formula & symmetry & system & theory & remark & result \\
\hline
Na3Pu3TeS8 & R-3m & - & r2SCAN & - & saturation magnetisation μ_0M_s 0.46 T \\
KTlRuBr6 & P-31c & - & r²SCAN+rVV10 & - & atomic volume 32.0 Å³/atom \\
SnSiC & I-4m2, no. 119 & - & HSE06 & - & density of states within about 0.4 eV of the Fermi energy 0.205 states/eV per atom \\
BiNi$_{4}$La$_{2}$As$_{3}$ & P-4m2, no. 115 & - & r2SCAN & - & density 8.61 g/cm^3 \\
Sr$_{5}$Ge$_{2}$N$_{6}$ & C2/c, no. 15 & - & r²SCAN+rVV10, without spin-orbit coupling, at 300 K & - & conduction-band density of states effective mass 0.30 m₀; DOS effective mass m$_{d}$* for holes 2.76 m₀ \\
ZnCuNiV & P4mm, no. 99 & - & r2SCAN & - & CIE L* 79; redness (a*) -1; b* (CIELAB color) 0.00; colour coordinate C* (CIELAB) 1 \\
brucite-type manganese(II) hydroxide & - & - & r²SCAN+U+rVV10 and HSE06 & - & wavenumber of the most intense infrared band 416 cm-1; maximum IR mode intensity 936 km/mol; total intensity of the IR-active modes 2111 km/mol; wavenumber of the highest-lying longitudinal polar phonon 3782 cm-1 \\
CuPdLa$_{2}$O$_{6}$ & R-3, no. 148 & - & PBEsol & - & atomic volume 12.0 Å³/atom \\
In$_{3}$AgSe$_{5}$ & P1, no. 1 & - & r²SCAN and r²SCAN+rVV10 & signs depend on the cell's orientation & 62 component of the linear electro-optic tensor r -4.20 pm/V; 21 component of the linear electro-optic tensor r -3.98 pm/V; 53 component of the linear electro-optic tensor r 3.63 pm/V; 41 component of the linear electro-optic tensor r 3.49 pm/V; 63 component of the linear electro-optic tensor r 3.48 pm/V; 31 component of the linear electro-optic tensor r 3.32 pm/V \\
Al$_{4}$BaS$_{7}$ & Pmn2$_{1}$, no. 31 & point defect $\mathrm{S_{i}}$, at the chemical potential limit most favorable to the defect & r²SCAN with HSE06 band edges & - & E$_{f}$(q = +2, E$_{F}$ = E$_{VBM}$) -0.06 eV; E$_{f}$(q = +1, E$_{F}$ = E$_{VBM}$) 0.58 eV; E$_{f}$(q = 0, E$_{F}$ = E$_{VBM}$) 1.45 eV; E$_{f}$(q = -1, E$_{F}$ = E$_{VBM}$) 4.45 eV; E$_{f}$(q = -2, E$_{F}$ = E$_{VBM}$) 6.92 eV \\
C5H11CoNO7S & P21 & - & r²SCAN+rVV10 & - & elastic stiffness constant C$_{44}$ 19.5 GPa; elastic stiffness constant C$_{55}$ 5.5 GPa; elastic stiffness constant C$_{66}$ 11.6 GPa; elastic stiffness constant C$_{15}$ -3.6 GPa; elastic stiffness constant C$_{25}$ -0.8 GPa; elastic stiffness constant C$_{35}$ -1.9 GPa \\
ZrAu9 & C2/m & - & r2SCAN & - & ΔH$_{f}$ -0.21 eV per atom \\
RhBiF$_{6}$ & R-3, no. 148 & - & r2SCAN & - & effective mass of holes in the a–b plane 4.0 m₀; hole effective mass along the c axis 3.0 m₀ \\
Lu(10-11) [P6$_{3}$/mmc]/ZrC(100) [Fm-3m] & - & - & r²SCAN+rVV10 & - & W$_{sep}$ 2.91 J/m^2; minimum interfacial distance 2.35 angstrom; CPD -0.75 eV \\
AgCu$_{4}$Zr & F-43m, no. 216 & - & r2SCAN & - & ΔH$_{f}$ -0.16 eV per atom \\
SnInF$_{6}$ & Fm-3m, no. 225 & - & r2SCAN & - & interband ε$_{2}$ averaged over 800–2500 nm 0.09 \\